Q: What does r²SCAN give for monoclinic FeCuZn3 in P2_1/m?
A: The energy above hull is 68 meV/atom, the cohesive energy is 2.61 eV/atom, the states at Fermi level is 0.34 per eV per atom, the unenhanced Sommerfeld coefficient is 3.95 mJ/(mol K²) and the density is 8.15 g/cm³.

Task: estimate the r²SCAN result for monoclinic Sc6AgIn5 in P2/m.
Answer: energy above hull 25 meV/atom, cohesive energy 3.74 eV/atom, states at Fermi level 0.63 per eV per atom, unenhanced Sommerfeld coefficient 17.6 mJ/(mol K²) and density 5.99 g/cm³

Q: What does PET-OMAD-S (machine-learned potential) give for LiNbO3-type LiTaO3?
A: The mean linear thermal expansion coefficient at 300 K is 10.93 10⁻⁶/K, the mean Grüneisen parameter at 300 K is 1.343, the heat capacity at constant pressure at 300 K is 96.65 J/(mol K) and the entropy at 298.15 K is 92.30 J/(mol K).
Experimentally, it has a linear thermal expansion coefficient of 16.2 10⁻⁶/K (single crystal, along a), a heat capacity of 24 cal/(mol K) (single crystal, 298 K, approximate value) and a standard entropy of 90 J/(mol K) (hexagonal, 298 K).

Q: What does r²SCAN give for LaMgMnGe2 in I-4m2?
A: The energy above hull is 18 meV/atom, the cohesive energy is 3.96 eV/atom, the states at Fermi level is 0.29 per eV per atom, the unenhanced Sommerfeld coefficient is 3.40 mJ/(mol K²) and the density is 5.77 g/cm³.